DFT results

r²SCAN predicts that Be2TeO5 (space group C2/c, No. 15) has a conventional cell volume (32 atoms) of 312.3 Å³.
r2SCAN+rVV10 gives Hg2Zn4S5Se (space group R3m, No. 160) a conventional cell volume (hexagonal axes, 36 atoms) of 784.3 Å³.